We ran HSE06 on K2RuONBr5 (Pnma) and found that its calculated bandgap energy is 3.11 eV.

When HfNi4Au (F-43m) is calculated with PBEsol, the Poisson's ratio νH in the Hill approximation is 0.298, the polycrystalline longitudinal elastic wave velocity vl is 5.124 km/s, the aggregate shear-wave velocity VS is 2.748 km/s and the elastic Debye temperature θD is 392.0 K.

When BaZn(CN2)2 (Pbca) is calculated with r2SCAN, the 2p-projected electron count per N site in the occupied bands is 4.2 and the N 2p-band center vs. VBM (occupied states) is -3.18 eV.

In experiments on Cs2CuCl4 (Pnma), the bulk modulus is 15 GPa. We ran r²SCAN+rVV10 on Cs2CuCl4 (Pnma) and found that its elastic shear modulus is 6.3 GPa, its modulus of elasticity is 16.7 GPa, its Poisson's ratio is 0.33, its crystallographic density Dx is 3.54 g/cm3, its bulk modulus B is 16.8 GPa and its universal elastic anisotropy index is 1.3.

We ran r²SCAN+U+rVV10 on TlGeVBr6 (P312) and found that its average vanadium spin moment with its induced spin polarisation included is 2 Bohr magnetons.

When V6CN2 (P312) (on the lattice of Ta6CN2) is calculated with PBEsol+DMFT, the max. long-lived d moment (PM state) is 0.335 Bohr magnetons, the largest instantaneous d-shell moment m_inst is 1.962 Bohr magnetons and the quasiparticle mass enhancement is 1.489.

We ran r2SCAN on Sm3Ni6Sb5 (P-6) and found that its V/N is 20.0 A^3/atom.

When AuSb2As (Pmm2) is calculated with r2SCAN, the optical reflectivity R at 450 nm is 79 %, the optical reflectivity R at 550 nm is 80 %, the optical reflectivity R at 633 nm is 75 % and the optical reflectivity R at 650 nm is 75 %.

We ran r2SCAN on CaIrPd (Imma) and found that its D(EF) with spin-orbit interaction is 0.52 per eV per atom.

When SrLa2Rh9 (R-3m) is calculated with r2SCAN, the 5d-projected electron count per La site in the occupied bands is 2.2, the centre of gravity of the occupied La 5d states with respect to the Fermi energy is -2.38 eV, the 4f-projected electron count per La site in the occupied bands is 0.2, the centre of gravity of the occupied La 4f states with respect to the Fermi energy is -1.63 eV, the 4d-projected electron count per Rh site in the occupied bands is 8.3 and the centre of gravity of the occupied Rh 4d states with respect to the Fermi energy is -2.37 eV.

We ran PBEsol on Sc2BiSe (R-3m) and found that its crystallographic density Dx is 6.92 g/cm3, its energy relative to competing phases is 41 meV atom⁻¹ and its total density of states (TDOS) at EF is 0.52 per eV per atom.

We ran r²SCAN+rVV10 on C7H14O2Cl2 (P1) and found that its elastic stiffness C24 is 5.9 GPa, its elastic stiffness C25 is -0.2 GPa, its elastic stiffness C26 is -2.3 GPa, its elastic stiffness C34 is 15.7 GPa, its elastic stiffness C35 is -5.7 GPa and its elastic stiffness C36 is -2.1 GPa.

We ran r²SCAN+rVV10 shifted to the HSE06 gap on Cs2ZnZrS4 (Fddd) and found that its long-wavelength limit of the optical refractive index n∞ is 2.02, its high-frequency dielectric constant is 4.09, its real refractive index (589 nm) is 2.10, its birefringence in the long-wavelength limit is 0.121, its optical birefringence at 589 nm is 0.142 and its reciprocal dispersive power is 18.

We ran r2SCAN on La2NiSn6 (Amm2) and found that its crystallographic density Dx is 7.25 g/cm3, its energy relative to competing phases is -1 meV atom⁻¹, its energy of cohesion is 4.14 eV per atom and its total density of states (TDOS) at EF is 0.29 per eV per atom.

When K2NpO2Br4 (C2/m) is calculated with r²SCAN+U, the Np spin moment magnitude (with SOC) is 0.75 Bohr magnetons.

When Ba2SiAsP (Pmmn) is calculated with r²SCAN+rVV10, the arsenic electric field gradient (Vzz) is 17.6 ×10²¹ V/m², the As-site field-gradient asymmetry parameter is 0.56, the abs(CQ) for As is 132 MHz, the maximum arsenic nuclear quadrupole resonance (NQR) frequency is 69.5 MHz, the phosphorus electric field gradient (Vzz) is 9.37 ×10²¹ V/m² and the P-site field-gradient asymmetry parameter is 0.17.

We ran r2SCAN on Sc4MgZnAl2 (R-3m) and found that its V/N is 19.9 A^3/atom.

We ran r2SCAN on VOs2 (I41/amd) and found that its crystallographic density Dx is 17.22 g/cm3, its energy relative to competing phases is 98 meV atom⁻¹, its energy of cohesion is 7.10 eV per atom and its total density of states (TDOS) at EF is 0.76 per eV per atom.

We ran r2SCAN on CoIrNiPtCu6 (P1) (2 + 2 superlattice) and found that its magnetic moment is 0.21 μB/atom.

We ran r2SCAN on SrPbMo2O8 (I-4) (-1.6% uniaxial strain along [001]) and found that its V/N is 14.7 A^3/atom.

When p-type transport in LiDyS2 (R-3m) is calculated with HSE06, the Seebeck coefficient at 300 K and a carrier concentration of 1e+18 cm⁻³ is 572 uV/K, the Seebeck coefficient at 300 K and a carrier concentration of 1e+19 cm⁻³ is 373 uV/K, the Seebeck coefficient at 300 K and a carrier concentration of 1e+20 cm⁻³ is 176 uV/K and the Seebeck coefficient at 300 K and a carrier concentration of 1e+21 cm⁻³ is 55 uV/K.

When niobium incorporated on the tungsten sublattice (Nb_W) (next to 11 Pd and 1 W) in W3Pd13 (Amm2) (1 in 6) is calculated with HSE06, the density of states within about 0.4 eV of the Fermi energy is 0.504 states/eV per atom.

When Zn substituting for Cu (next to 3 Ag and 9 Cu) in Ag3Cu2 (R-3m) (1 in 16) is calculated with r2SCAN, the a-axis lattice constant is 2.809 Å, the c lattice constant is 66.57 Å, the mean dopant–neighbour distance over the 12 closest atoms is 2.716 Å and the change in average atomic volume is 0.327 %.

We ran r²SCAN+U+rVV10 shifted to the HSE06 gap on Tl2WCl6 (I4/mmm) and found that its calculated E_onset − Eg is 1.48 eV, its direct absorption onset at α = 10 μm⁻¹ is 2.75 eV, its absorption coefficient at 589 nm from direct transitions is 0.00 per μm and its ideal solar conversion efficiency of a 0.5 micron thick PV cell without phonon-assisted absorption is 5.0 %.